Computed values

| formula | space group | method | max. long-lived d moment (PM state) [μ_B] | largest instantaneous d-electron local moment [μ_B] | ratio of the quasiparticle effective mass to the band mass |
|---|---|---|---|---|---|
| cubic VFeCoZn | F-43m, cubic | PBEsol+DMFT | 0.170 | 1.814 | 1.489 |